{"compound": "monoclinic strontium gallate", "space_group": "P2_1/c, No. 14", "system": "point defect N_{O}, at (0.45, 0.14, 0.47) on a 4e lattice site", "method": "DFT-HSE06", "0–0 transition energy for hole capture starting from charge state -1 [eV]": 3.03, "reorganization energy for hole capture by the q = -1 defect [eV]": 1.72, "mean phonon energy of the q → q + 1 hole-capture transition with q = -1 [meV]": 42, "lower bound on the Huang–Rhys factor S for hole capture in charge state -1": 40.7, "classical hole capture barrier (q = -1) [eV]": 0.25, "luminescence peak if a centre of charge -1 captures a hole radiatively [eV]": 1.31}
{"compound": "Rb2NaInCl6", "space_group": "Fm-3m", "method": "r²SCAN+rVV10 shifted to the HSE06 gap", "absorption threshold for vertical transitions at α = 10 μm⁻¹ [eV]": 5.84, "optical absorption coefficient for vertical transitions at a wavelength of 589 nm [per μm]": 0.00, "ideal solar cell efficiency for a 0.5 μm thick absorber with direct absorption only [%]": 0.0}
{"compound": "trigonal Bi2SbTe3", "space_group": "P-3m1, No. 164", "method": "r²SCAN+rVV10", "modulus of rigidity [GPa]": 20.2, "E [GPa]": 50.0, "Poisson's ratio ν": 0.24, "mass density [g/cc]": 7.47, "bulk modulus (K) [GPa]": 29.7, "AU": 2.1}
{"compound": "TlAsSe2", "space_group": "P21/c", "system": "on the r2SCAN+rVV10 structure", "method": "r²SCAN+rVV10 with independent particles and HSE06's gap, where absorption reaches 1 per μm", "theoretical optical gap E_opt [eV]": 1.58}